DFT results

At the r2SCAN+rVV10 level, NaCs2Sb (P63/mmc) shows an energy above hull of 0.0 meV/atom, a cohesive energy of 1.95 eV/atom, a density of 3.84 g/cm³ and a formation energy with spin-orbit coupling of -0.576 eV/atom. According to r2SCAN, Zn4TeSe2S (I-42m) has an energy above hull of 22 meV/atom, a cohesive energy of 2.81 eV/atom, a density of 5.17 g/cm³ and a formation energy with spin-orbit coupling of -0.788 eV/atom. At the r2SCAN+rVV10 level, TiCs3S3 (P21/c) shows an energy above hull of 0.0 meV/atom, a cohesive energy of 3.90 eV/atom and a density of 3.80 g/cm³. According to r2SCAN+rVV10, YLa2K3S6 (C2/m) has an energy above hull of 7 meV/atom, a cohesive energy of 5.03 eV/atom and a density of 3.39 g/cm³. At the r2SCAN+rVV10 level, Sr3SnBr8 (C222) shows an energy above hull of 80 meV/atom, a cohesive energy of 3.71 eV/atom, a density of 3.61 g/cm³ and a formation energy with spin-orbit coupling of -1.940 eV/atom. According to r2SCAN+rVV10, NaAg2SbCl6 (R3) has an energy above hull of 37 meV/atom, a cohesive energy of 2.91 eV/atom, a density of 3.81 g/cm³ and a formation energy with spin-orbit coupling of -1.095 eV/atom. At the r2SCAN+rVV10 level, K2Cd2OSe2 (C2/m) shows an energy above hull of 31 meV/atom, a cohesive energy of 3.01 eV/atom and a density of 4.59 g/cm³. At the r2SCAN+rVV10 level, InFr3P2 (Ibam) shows an energy above hull of 12 meV/atom, a density of 5.97 g/cm³ and a formation energy with spin-orbit coupling of -0.473 eV/atom. At the r2SCAN+U level, VOF (P21/c) shows an energy above hull of 15 meV/atom and a density of 4.68 g/cm³. Measurements on VOF (rutile, P42/mnm) find a density of 4.41 g/cm³ (X-ray density, X-ray cell). At the r2SCAN level, NaLiCu2F8 (I422) shows an energy above hull of 65 meV/atom, a cohesive energy of 3.56 eV/atom and a density of 3.81 g/cm³. At the r2SCAN level, BiAsO4 (I41/a) shows an energy above hull of 0.0 meV/atom, a cohesive energy of 4.18 eV/atom, a density of 7.60 g/cm³ and a formation energy with spin-orbit coupling of -1.334 eV/atom. When BiAsO4 (I41/a) is measured, the density is 7.64 g/cm³ (tetrarooseveltite, scheelite type, from X-ray cell). When BiAsO4 (phase not stated) is measured, the formation enthalpy is -795.21 kJ/mol (298.15 K). According to r2SCAN, RhAsTe (Pca21) has an energy above hull of 8 meV/atom, a cohesive energy of 4.08 eV/atom, a density of 8.47 g/cm³ and a formation energy with spin-orbit coupling of -0.548 eV/atom. Experimentally, RhAsTe (pyrite-type derivative) has a density of 8.66 g/cm³ (298 K, X-ray density). According to r2SCAN+rVV10, HgAl2TeSe3 (P1) has an energy above hull of 43 meV/atom, a cohesive energy of 3.41 eV/atom, a density of 5.39 g/cm³ and a formation energy with spin-orbit coupling of -0.716 eV/atom. At the r2SCAN+rVV10 level, C24H36N2O4S2 (P-1) shows an energy above hull of 152 meV/atom, a cohesive energy of 4.55 eV/atom and a density of 1.35 g/cm³. At the r2SCAN+rVV10 level, NOF (P212121) shows an energy above hull of 0.0 meV/atom, a cohesive energy of 3.35 eV/atom and a density of 2.03 g/cm³. As measured, NOF (solid) has a density of 1.719 g/cm³. At the r2SCAN level, Cu2YTbO4 (P-3m1) (remark: 4f levels left out) shows an energy above hull of 23 meV/atom and a density of 5.90 g/cm³.